Q: What does r2SCAN give for AlMg2Sc (Pmmm, #47)?
A: The energy above hull is 39 meV/atom, the cohesive energy is 2.96 eV/atom, the states at Fermi level is 0.43 per eV per atom, the unenhanced Sommerfeld coefficient is 4.04 mJ/(mol K²) and the density is 2.44 g/cm³.

Task: estimate the r2SCAN result for Pt7MnSr2P3 (I-4m2, #119).
Answer: energy above hull 0.0 meV/atom, cohesive energy 5.29 eV/atom, states at Fermi level 0.34 per eV per atom, unenhanced Sommerfeld coefficient 10.5 mJ/(mol K²), density 12.36 g/cm³ and formation energy with spin-orbit coupling -0.895 eV/atom